Simulation summary

nickel germanide (C2/m)
functional: SCAN
remark: doubtful: it includes the strain energy of another functional's geometry
relative energy vs. the P213 polymorph: -38.32 meV atom⁻¹